SnOS [P213]
functional: MACE-MPA-0+D3(BJ) (machine-learned potential)
cell volume (Z = 4): 185.5 Å³

YTiGe [P4/nmm]
functional: MACE-MPA-0 (machine-learned potential)
conventional cell volume (6 atoms): 125.4 Å³
volume per atom: 20.90 Å³